First-principles data

formula & symmetry & case & method & median free path (heat carriers) [nm] & median speed (heat carriers) [km/s] & median lifetime (heat carriers) [ps] \\
\hline
tetragonal BeS & P4$_{2}$/mnm & 600 K & r2SCAN & 36 & 4.3 & 8.6 \\
cubic BaSrNiWO$_{6}$ & F$\bar{4}$3m & 300 K & r2SCAN+U & 2.4 & 2.4 & 1.2 \\